Calculated properties

r²SCAN+U gives BaCo2(PO4)2 in P2_1/c, No. 14 a conventional cell volume of 374.9 Å³ and a number of formula units Z of 2.

MACE-MPA-0 (machine-learned potential) predicts that CaScNi2Ga2 in P-3m1, No. 164 has a conventional cell volume of 110.0 Å³, a number of formula units Z of 1 and a volume per atom of 18.33 Å³.